First-principles data

When 4H-NbSe2 (P-6m2, No. 187) is calculated with r2SCAN+rVV10 (remark: the magnetic order is undecided), the total magnetic moment is 0.9 μB/formula unit.

When Mn3Ni2O8 (Cmce, No. 64) is calculated with PBE+U (remark: another spin order may be lower), the magnetic moment is 5.00 μB/formula unit.

When Sr3CuNb2O9 (C2/m) is calculated with r2SCAN+U, the magnetic moment is 0.00 μB/formula unit.

We ran r2SCAN on Zr4MgSc5 (P4/mmm, No. 123) and found that its net magnetic moment is 0.00 μB/formula unit.

We ran PBEsol on FeMgC2O6 (R-3, No. 148) (remark: other calculations of this phase find no net moment) and found that its magnetic moment is 4.0 μB per formula unit.

We ran r2SCAN on In7Ga5O18 (P-62m) and found that its total spin moment per formula unit is 0.00 μB.

When NpNa2F6 (P321, No. 150) is calculated with r2SCAN+rVV10 (remark: the magnetic order is undecided), the total spin moment is 3.00 μB per formula unit.

We ran r2SCAN on Ga2Mn2S5 (P-3m1, No. 164) (remark: not the ground state) and found that its magnetic moment per formula unit is 9.99 μB.